Simulation summary

compound; symmetry; case; theory; surface electron affinity χ [eV]; measured
orthorhombic ZnSiN2; Pna21; (110) surface, ending in ZnN over Zn, from the bulk band edges; HSE; 2.4; -
triclinic MgSnF4; P-1; (111) facet, terminated by SnF over F, from the bulk band edges; r²SCAN; 2.0; -
rock-salt PbTe; -; (100) facet, terminated by PbTe over PbTe, from the bulk band edges; HSE; 3.8; PbTe (Fm-3m): surface electron affinity = 4.6 eV
Sr5As2OS; P4/mmm; (001) surface, ending in SrS over Sr, from the bulk band edges; HSE; 2.2; -
CsKMo3O10; P-1; (001) surface, ending in O over Cs, from the bulk band edges; HSE; 2.8; -
rhombohedral AlBN2; R3m; (11-20) facet, 7.1 Å thick film; HSE; 2.2; -
tetragonal Bi2O3; P-42_1c; (101) facet, terminated by Bi over O, from the bulk band edges; r²SCAN; 3.1; -
triclinic CaZrGeO5; P-1; (10-2) facet, terminated by O over O and O, from the bulk band edges; r²SCAN; 3.6; -
monoclinic SnSiS3; P2_1/c; (110) facet, terminated by S (out of 3 S) over S, S (out of SnS), Si, Si, S, Sn (out of SnS), 2 S (out of 3 S) and Sn, from the bulk band edges; r2SCAN+rVV10; 4.2; -
rhombohedral MgHgS2; R3m; (01-18) facet, terminated by MgHgS2 over MgHgS2, from the bulk band edges; HSE; 4.7; -
rhombohedral TlSbTe2; R-3m; (10-14) facet, terminated by Te over TlSb, from the bulk band edges; r2SCAN+rVV10; 4.2; -
monoclinic YAl7N8; Cm; (021) facet, terminated by YAl3N4 over N, from the bulk band edges; r²SCAN; 0.5; -